When orthorhombic Cs2AgCuO4 (space group Amm2) is calculated with r²SCAN+rVV10, the volume of the unit cell (16 atoms) is 359.5 Å³. When monoclinic MgZnO2 (space group Pm) is calculated with rigid-ion Morse (force field), the volume of the unit cell is 189.6 Å³, the number of formula units Z is 4 and the volume per atom is 11.85 Å³. When Ra4CaS5 (space group R-3m) is calculated with r²SCAN+rVV10, the volume of the unit cell (hexagonal axes) is 987.0 Å³ and the number of atoms in the cell is 30. When monoclinic Cs2Tl3OsO6 (space group C2/m) is calculated with r²SCAN, the volume of the unit cell is 491.8 Å³ and the number of atoms in the cell is 24. We ran r²SCAN on SrPdAu4 (space group F-43m) and found that its volume of the unit cell (Z = 4) is 481.4 Å³. We ran MACE-MPA-0 (machine-learned potential) on NiSi2 (space group Fm-3m) and found that its volume of the unit cell (Z = 4) is 161.6 Å³. We ran rVV10 on C18H10Cl2O2S2 (space group P-1) and found that its volume of the unit cell (Z = 1) is 372.2 Å³. We ran SevenNet-l3i5 (machine-learned potential) on hexagonal TiMoGe2 (space group P-6m2) and found that its volume of the unit cell is 65.02 Å³, its number of formula units Z is 1 and its volume per atom is 16.26 Å³.